## RbBiCo2Cl8 (space group R-3)
r2SCAN+U+rVV10 results
mh (∥ ab): 7.8 m_e
mh* along c: 39 m_e

## MnLaN2 (space group No. 59)
DFT-r2SCAN results
root mean square displacement (RMSD) of La along the crystallographic a axis at 298 K: 0.064 Å
La rms displacement from equilibrium along b, ⟨u_b²⟩^(1/2), at 298 K: 0.067 Å
298 K rms displacement ⟨u_c²⟩^(1/2) of lanthanum atoms: 0.063 Å
root mean square displacement (RMSD) of Mn along the crystallographic a axis at 298 K: 0.076 Å
Mn rms displacement from equilibrium along b, ⟨u_b²⟩^(1/2), at 298 K: 0.053 Å
298 K rms displacement ⟨u_c²⟩^(1/2) of manganese atoms: 0.063 Å

## Li4GeO4 (space group No. 63)
r2SCAN+SOC results
SOC-induced valence-band spin splitting: 0.00 meV
valence-band spin-splitting strength αv: 0.00 eV Å
spin splitting of the conduction band: 0.00 meV
conduction-band spin-splitting constant α: 0.00 eV Å

## VRh2Pt (space group P4/mmm)
DFT-r2SCAN results
number of 3d electrons per vanadium atom in filled states: 3.7
normalized first moment of the occupied V 3d projected density of states about EF: -2.51 eV
number of 4d electrons per rhodium atom in filled states: 8.2
normalized first moment of the occupied Rh 4d projected density of states about EF: -3.18 eV
number of 5d electrons per platinum atom in filled states: 8.8
normalized first moment of the occupied Pt 5d projected density of states about EF: -4.34 eV

## YTaN2 (space group P63/mmc)
r2SCAN+rVV10 results
ΔHf: -1.7 eV per atom

## Rh6HfSi3P (space group No. 187)
the RPA on formation and cohesion (on r2SCAN's orbitals) results
atomisation energy per atom within the random phase approximation (RPA): 6.01 eV per atom
formation energy in the random phase approximation: -0.83 eV per atom

## AlMg5 (space group No. 189)
DFT-r2SCAN results
absorption cross section per unit volume of a small sphere in water from 400 to 700 nm: 4.6 μm²/μm³
absorption cross section per unit volume of a small sphere in water from 700 to 1350 nm: 1.2 μm²/μm³

## SnS2 (space group No. 166), under 4 GPa
SevenNet-l3i5+D3(BJ) (machine-learned potential) results
volume per atom: 21 Å^3/atom

## Co5PaP2 (space group No. 71)
DFT-r2SCAN results
plasma energy: 2.24 eV
rms Fermi velocity ⟨v_F²⟩^(1/2): 2.26 ×10⁵ m/s
ρ0 × λ: 24.4 ×10⁻¹⁶ Ω m²
smallest intraband plasma frequency: 2.04 eV
largest principal value of ωp: 2.59 eV
ρλ product along the best axis: 19.2 ×10⁻¹⁶ Ω m²

## Li2InGaSe4 (space group I-4), on the lattice of Li2InGaS4
DFT-r2SCAN results
wavenumber of the lowest-lying optical phonon at the Brillouin zone centre (negative if imaginary): 55.69 cm⁻¹

## Nb4Ag2O11 (space group No. 9)
DFT-r2SCAN results
vibrational Helmholtz energy A_vib at 50 K: 62 meV per atom
vibrational Helmholtz energy A_vib at 100 K: 60 meV per atom
vibrational Helmholtz energy A_vib at 200 K: 47 meV per atom
vibrational Helmholtz energy A_vib at 298 K: 27 meV per atom
vibrational Helmholtz energy A_vib at 600 K: -71 meV per atom
vibrational Helmholtz energy A_vib at 1000 K: -256 meV per atom

## Cs4PdP2O8 (space group No. 2)
DFT-HSE06 results
calculated min. direct gap: 3.98 eV
calculated fundamental gap including spin–orbit effects: 3.94 eV